compound, symmetry, method, result
Li5Ni2Fe5O12, C2, PBE+U, volume of the conventional unit cell (48 atoms) 443.0 Å³
TlAlTe2, I4/mcm, DFT-r2SCAN, volume of the conventional unit cell 512.5 Å³; number of formula units Z 4; volume per atom 32.03 Å³
rhombohedral KCr4S8, R-3m, DFT-r2SCAN, volume of the conventional unit cell (hexagonal axes) 908.7 Å³; number of atoms in the cell 39
trigonal Al6P3As2Sb, P3m1, rSCAN, volume of the conventional unit cell (12 atoms) 271.5 Å³
RbScGeCl6, P312, r²SCAN+D3(BJ), volume of the conventional unit cell (9 atoms) 275.2 Å³
tetragonal RuNiGe2, P4/mmm, PET-OMat-S (machine-learned potential), volume of the conventional unit cell 54.18 Å³; number of atoms in the cell 4
In8P3As5, P2, MACE-MPA-0+D3(BJ) (machine-learned potential), volume of the conventional unit cell 441.1 Å³; number of atoms in the cell 16; volume per atom 27.57 Å³
cubic Sr3LaO4, Pm-3m, DFT-PBEsol, volume of the conventional unit cell 132.7 Å³; number of atoms in the cell 8; volume per atom 16.59 Å³